Calculated properties

crystal	symmetry	functional	remark	result
B1 Sn3 Zr5	P6_3/mcm	PBEsol	-	unit cell volume 357.3 Å³; number of atoms in the cell 18
barium cadmium oxide BaCdO2	P4/mmm	PBE+D3	-	unit cell volume 73.15 Å³; number of formula units Z 1
As3 P1 Ru2	Pm	vdW-DF3-opt2	-	unit cell volume 98.67 Å³; number of formula units Z 1
calcium rhodium vanadium oxide Ca2RhVO6	P2_1/c	r2SCANh	-	unit cell volume 215.8 Å³; number of atoms in the cell 20; volume per atom 10.79 Å³
ZrVSiGe	Pmm2	MACE-MPA-0 (machine-learned potential)	doubtful: it relaxed to a cell whose proportions differ from the given one's by over 8%	unit cell volume (Z = 1) 67.35 Å³; volume per atom 16.84 Å³
neodymium yttrium iodide NdYI6	C2	r2SCAN+rVV10	-	unit cell volume (16 atoms) 704.3 Å³
SiH4	I-43m	HSE06+D3	doubtful: two programs disagree under rVV10	unit cell volume (10 atoms) 140.6 Å³
Ba1 Bi1 F1 Te2	P4/nmm	r2SCAN+rVV10	-	unit cell volume (10 atoms) 314.3 Å³
Mg3NiSi2	Pmn21	r2SCAN	-	unit cell volume (Z = 2) 196.8 Å³; volume per atom 16.40 Å³
In4P2AsSb	P-4m2	PBE	-	unit cell volume 236.6 Å³; number of atoms in the cell 8; volume per atom 29.57 Å³
zinc arsenide Zn3As2	Pnn2	r2SCANh	-	unit cell volume 582.0 Å³; number of formula units Z 6; volume per atom 19.40 Å³
HfWSi2	P4/mmm	PBE	-	unit cell volume (Z = 1) 63.69 Å³; volume per atom 15.92 Å³